formula; space group; theory; n(0); electronic part of the relative permittivity (εel); real part of the complex refractive index at 589 nm; birefringence in the long-wavelength limit; birefringence Δn at 589 nm; direct absorption onset at α = 1 μm⁻¹ [eV]
NpLaRb₂S₄; P2/m; r2SCAN+rVV10 shifted to the HSE06 gap; 2.21; 4.88; 2.55; 0.220; 0.660; 2.05